Computed values

- Li2NiF6 (space group P312): r²SCAN+U cell volume V 90.00 Å³, number of atoms in the cell 9
- RuSi (space group P63/mmc): PET-OMat-S (machine-learned potential) cell volume V (Z = 2) 57.33 Å³
- antifluorite potassium telluride: DFT (LDA) cell volume V 492.6 Å³, number of atoms in the cell 12
- KCa4(BO3)3 (space group Ama2): DFT-r2SCAN cell volume V (68 atoms) 792.2 Å³
- MnMg<sub>5</sub>S<sub>6</sub> (space group C2/m): DFT-r2SCAN cell volume V 422.4 Å³, number of formula units Z 2, volume per atom 17.60 Å³
- Cd<sub>3</sub>Zn<sub>2</sub>S<sub>4</sub>Te (space group I-4m2): DFT-r2SCAN cell volume V 491.5 Å³, number of formula units Z 2, volume per atom 24.58 Å³
- Ag<sub>4</sub>Au (space group I4/m): DFT-PBEsol cell volume V (Z = 2) 167.1 Å³
- sodium metaaluminate (NaAlO<sub>2</sub>) (space group P6<sub>3</sub>/mmc): DFT (LDA) cell volume V (8 atoms) 86.07 Å³
- cubic Laves phase V<sub>2</sub>Zr: DFT-r2SCAN cell volume V (24 atoms) 393.6 Å³, volume per atom 16.40 Å³
- HfSn<sub>2</sub>GeAs<sub>4</sub> (space group Cm): DFT-r2SCAN cell volume V (Z = 2) 465.7 Å³, volume per atom 29.10 Å³
- strontium digermanide (SrGe<sub>2</sub>) (space group Cmmm): DFT-r2SCAN cell volume V 461.2 Å³, number of formula units Z 6
- Fe<sub>6</sub>BaO<sub>10</sub> (space group F23): r²SCAN+U cell volume V (Z = 8) 2115 Å³, volume per atom 15.55 Å³
- potassium peroxide (K<sub>2</sub>O<sub>2</sub>) (space group P-62m): DFT-r2SCAN cell volume V 214.8 Å³, number of atoms in the cell 12, volume per atom 17.90 Å³
- SnZrO<sub>3</sub> (space group R-3): HSE06+D3 cell volume V (hexagonal axes) 498.3 Å³, number of atoms in the cell 30, volume per atom 16.61 Å³
- rock-salt germanium monoselenide: DFT (LDA) cell volume V (8 atoms) 167.3 Å³
- hcp aluminum (space group P6<sub>3</sub>/mmc): DFT-PBEsol cell volume V 32.61 Å³, number of atoms in the cell 2
- AlZnNiHf (space group F-43m): DFT-r2SCAN cell volume V (Z = 4) 235.4 Å³, volume per atom 14.71 Å³
- BiSF (space group Pnma): DFT (LDA) cell volume V (Z = 4) 211.1 Å³
- Ru<sub>3</sub>Nb<sub>2</sub>Hf (space group P4/mmm): DFT-PBEsol cell volume V 94.89 Å³, number of atoms in the cell 6, volume per atom 15.81 Å³
- Pd<sub>2</sub>GdO<sub>4</sub> (space group I4<sub>1</sub>/a): DFT-r2SCAN cell volume V (28 atoms) 338.0 Å³, volume per atom 12.07 Å³
- CuPtTi (space group P4/nmm): DFT-HSE06 cell volume V (6 atoms) 87.52 Å³, volume per atom 14.59 Å³
- MgSi<sub>2</sub>P<sub>2</sub>Cl<sub>2</sub> (space group R3m): r²SCAN+rVV10 cell volume V (hexagonal axes) 448.8 Å³, number of formula units Z 3
- MgYAg2 (space group Fm-3m): DFT-PBEsol cell volume V (Z = 4) 327.7 Å³
- hafnium germanate (HfGeO<sub>4</sub>) (space group Cmmm): DFT-PBE cell volume V 136.4 Å³, number of atoms in the cell 12, volume per atom 11.37 Å³